First-principles data

1. CuGa0.375B0.625Se2 (I-42d), configurationally random alloy: HSE06 hybrid DFT bandgap calculated with spin–orbit coupling (SOC) 2.20 eV